First-principles data

We ran DFT-r2SCAN on Zr7Co2Au2 (Imm2) and found that its unscreened plasma energy of free electrons is 2.46 eV, its least unscreened plasma energy over polarisations is 1.51 eV, its lowest plasmon is 14.89 eV, its plasmonic quality −ε1/ε2 at 633 nm is 0.14, its sunlight absorbed by an opaque piece is 40 % and its daylight through a 10 nm film is 23 %.

When orthorhombic ZrMoB3 (Cmcm, orthorhombic) is calculated with DFT-r2SCAN, the unscreened plasma energy of free electrons is 4.36 eV, the least unscreened plasma energy over polarisations is 3.86 eV, the lowest plasmon is 22.55 eV, the plasmonic quality −ε1/ε2 at 633 nm is 0.05, the sunlight absorbed by an opaque piece is 42 % and the daylight through a 10 nm film is 22 %.

When tetragonal V3Cr2 (I4/mmm, tetragonal) is calculated with DFT-r2SCAN, the unscreened plasma energy of free electrons is 6.22 eV, the least unscreened plasma energy over polarisations is 5.22 eV, the lowest plasmon is 10.61 eV, the sunlight absorbed by an opaque piece is 39 %, the daylight through a 10 nm film is 14 % and the width of hyperbolic range is 0.00 eV.

We ran DFT-r2SCAN on monoclinic Sc3Cu2Al4 (C2/m, monoclinic) and found that its unscreened plasma energy of free electrons is 3.91 eV, its least unscreened plasma energy over polarisations is 3.39 eV, its lowest plasmon is 14.45 eV, its plasmonic quality −ε1/ε2 at 633 nm is 0.27, its sunlight absorbed by an opaque piece is 43 % and its daylight through a 10 nm film is 38 %.